Calculated properties

Compound	Space group	Functional	Result
orthorhombic AlGaCuTa	Pmmm	HSE12s	unit-cell volume 58.96 Å³; number of formula units Z 1; volume per atom 14.74 Å³
tetragonal Pt2Pd2SeS3	P-4m2	r²SCAN+rVV10	unit cell volume 153.5 Å³; number of formula units Z 1; volume per atom 19.19 Å³
orthorhombic KYTe2O6	Pnma	revPBE+D3	volume of the unit cell 693.2 Å³; number of atoms in the cell 40
orthorhombic ordered Nb5Sn1.5Ge1.5	Fmm2	r²SCAN	cell volume V (64 atoms) 1148 Å³
bcc Ta	-	vdW-DF3-opt2	cell volume 35.81 Å³; number of atoms in the cell 2
rhombohedral Bi	R-3m	PBEsol	unit cell volume (hexagonal axes, 6 atoms) 207.6 Å³
triclinic PbLa6Mg	P1	PBE	volume of the unit cell (Z = 1) 272.4 Å³
CaThB4C4	P4/mnc	r²SCAN	unit-cell volume (20 atoms) 217.2 Å³; volume per atom 10.86 Å³
rhombohedral Sc3YO6	R-3	r²SCAN	unit cell volume (hexagonal axes) 397.1 Å³; number of formula units Z 3
tetragonal CuAg2AsS4	I-42m	LDA	conventional cell volume (16 atoms) 322.0 Å³
BaMn2Ge4As3	Amm2	r²SCAN	unit cell volume 471.4 Å³; number of atoms in the cell 20
tetragonal MnZnMg30O32	P4/mmm	r²SCAN+U	cell volume V 599.7 Å³; number of atoms in the cell 64